{"formula": "Zr3Mo4", "sg": "I4/mmm", "xc": "r2SCAN", "ħω_p (intraband, unscreened) [eV]": 4.81, "minimum unscreened ħω_p over polarizations [eV]": 3.72, "lowest bulk plasmon energy [eV]": 12.27, "solar-weighted absorptance of an optically thick sample [%]": 36, "fraction of daylight transmitted by a 10-nm-thick film [%]": 14, "hyperbolic bandwidth [eV]": 0.00}